DFT results

Au2Ag3 in R-3m | r²SCAN+rVV10 | unit cell volume (hexagonal axes) 255.4 Å³ | number of formula units Z 3
Si<sub>3</sub>Sn in Fm-3m, #225 | r²SCAN-L | unit cell volume 293.7 Å³ | number of atoms in the cell 16
TiSiC2 in P3m1 | PET-OMat-S (machine-learned potential) | unit cell volume 95.03 Å³ | number of atoms in the cell 8
Mn6Co5Ge in P3m1 | r2SCAN | unit cell volume (12 atoms) 144.0 Å³